DFT results

compound, space group, method, remark, result
TiMg30CaO32, #123, r2SCAN+U, -, cell volume (64 atoms) 608.6 Å³
Sn3ZrO8, #148, PBEsol, -, cell volume (hexagonal axes) 406.8 Å³; number of formula units Z 3
Ba2HfZrO6, Fm-3m, BEEF-vdW, -, cell volume 601.4 Å³; number of atoms in the cell 40; volume per atom 15.04 Å³
NbMn3O8, #1, HSE06, -, cell volume (Z = 1) 118.8 Å³
AlIn3Sb4, #25, PBE, -, cell volume 278.5 Å³; number of formula units Z 1; volume per atom 34.81 Å³
GaMgCa4, #15, r2SCAN, -, cell volume (Z = 4) 818.4 Å³
Ta2NbGe2Si4, #21, r2SCAN+SOC, -, cell volume 269.6 Å³; number of atoms in the cell 18; volume per atom 14.98 Å³
Y2S2Te, #71, HSE06, -, cell volume 301.8 Å³; number of formula units Z 2; volume per atom 30.18 Å³
Pt4CeCa3, #6, r2SCAN, -, cell volume 184.6 Å³; number of formula units Z 1; volume per atom 23.07 Å³
BiIrPb2O6, #148, HSEsol, -, cell volume (hexagonal axes) 418.8 Å³; number of atoms in the cell 30
CuLaSi, #194, r2SCAN, -, cell volume 129.1 Å³; number of atoms in the cell 6
MnPt2C4N4, #2, PBEsol, -, cell volume (11 atoms) 133.4 Å³
CaRb6O4, #186, r2SCAN, -, cell volume 503.8 Å³; number of atoms in the cell 22; volume per atom 22.90 Å³
HfSSe, #156, rev-vdW-DF2, -, cell volume (3 atoms) 69.48 Å³; volume per atom 23.16 Å³
indium monobismuthide (InBi), #186, HSE06+D3, -, cell volume 145.4 Å³; number of formula units Z 2
CaO, P42/mnm, r2SCAN+SOC, -, cell volume 146.5 Å³; number of formula units Z 4
VFe2O5, #2, r2SCAN+rVV10, -, cell volume (Z = 2) 161.6 Å³
Au3Pd4Ta, #139, PET-OMat-S (machine-learned potential), -, cell volume 263.5 Å³; number of formula units Z 2
YPb2, P6/mmm, PBEsol, -, cell volume 86.19 Å³; number of atoms in the cell 3
HfY3Li3S8, #166, r2SCAN, -, "cell volume (hexagonal axes, 45 atoms) 959.4 Å³"
Be2Mg5ZnS8, C2, PBEsol, doubtful: it relaxed to a cell whose proportions differ from the given one's by over 8%, cell volume 631.7 Å³; number of formula units Z 2
Al5Ru3, #12, PBEsol, -, cell volume 219.9 Å³; number of formula units Z 2
Mg2Cd3Se3TeS, #8, HSE06, -, cell volume 564.9 Å³; number of formula units Z 2
lanthanum tantalum oxynitride (LaTaON2), #46, r2SCAN+D4, -, cell volume 265.2 Å³; number of formula units Z 4